Simulation summary

crystal	space group	case	theory	remark	result
Ni<sub>2</sub>AuGe<sub>4</sub>	R-3m	-	PBEsol + spin-orbit coupling	-	a-axis resistivity at room temperature 11 micro-ohm cm; resistivity ρ<sub>c</sub> at room temperature 26 micro-ohm cm
HgZn2Se3	Cc	Se on Hg's site	r2SCAN+rVV10 with HSE06 band edges	further charges may be stable	number of unpaired electrons in the +2 charge state 0.00; number of unpaired electrons in the +1 charge state 1; number of unpaired electrons in the 0 charge state 0.00; number of unpaired electrons in the -2 charge state 0.00